First-principles data

theta-Al₂Cu (I4/mcm, No. 140), point defect V_Cu×, 24-atom cell, Cu-rich
functional: SCAN
remark: doubtful: it includes the strain energy of another functional's geometry
energy of formation: 1.37 eV

SrMn3O4 (I-42m)
functional: r²SCAN
calculated band gap: 0.29 eV

Ga₂AlP₂N (I4̄m2, No. 119)
functional: GGA-PBEsol
electron band mass: 0.15 m₀

vacancy-ordered double perovskite Cs₂ZrI₆
functional: r²SCAN
remark: without LO-TO splitting
maximum zone-center phonon frequency (no LO-TO splitting): 179 cm^-1

LiFe₄ScO₈ (R3m, No. 160)
functional: r²SCAN
crystal density: 4.45 g/cm3
energy above the lowest-energy combination of other phases: 81 meV per atom
cohesive energy (E_coh): 5.43 eV atom⁻¹

skutterudite Rh₂Ge₃S₃
functional: r²SCAN
ΔHf: -0.61 eV atom⁻¹

CaAlSiH (P3m1, No. 156)
functional: GGA-PBEsol
VRH shear modulus G: 41.05 GPa
Young's modulus (Voigt–Reuss–Hill average): 99.15 GPa
elastic stiffness constant C11: 157.2 GPa
elastic stiffness constant C12: 52.23 GPa
elastic stiffness constant C13: 27.94 GPa
elastic stiffness constant C33: 54.96 GPa

zinc-blende GaSb (F-43m), -2% uniaxial strain along [001]
functional: GGA-PBEsol
VRH shear modulus G: 31.10 GPa
Young's modulus (Voigt–Reuss–Hill average): 78.27 GPa
E_strain: 2.097 meV per atom
ν_VRH: 0.258
longitudinal sound velocity vl (polycrystalline): 4.118 km/s
transverse elastic wave velocity in the polycrystal: 2.351 km/s
experiment: unstrained GaSb (F-43m): Young's modulus = 85 GPa (polycrystal, 298 K), longitudinal speed of sound = 4.26 km/s (298 K), transverse speed of sound = 2.52 km/s; unstrained GaSb (zincblende, F-43m): shear modulus = 35.4 GPa (isotropic polycrystal average), Poisson's ratio = 0.31

KSnH₃ (Cm, No. 8)
functional: r²SCAN+rVV10
ΔHf: -0.10 eV atom⁻¹

cubic Laves phase YAl₂
functional: r²SCAN
e-ph coupling constant: 0.352
conduction-electron mean free path at 300 K: 7.635 nm

LiPtBe₂ (Fm3̄m, No. 225)
functional: r²SCAN with the coupling to phonons
Sommerfeld constant γ from r2SCAN: 4.53 mJ/(mol K²)

PtCu₄Al₂ (I4/mmm, No. 139)
functional: r²SCAN
crystal density: 9.39 g/cm3
energy above the lowest-energy combination of other phases: 77 meV per atom
cohesive energy (E_coh): 4.43 eV atom⁻¹
electronic density of states at the Fermi level N(EF): 0.30 per eV per atom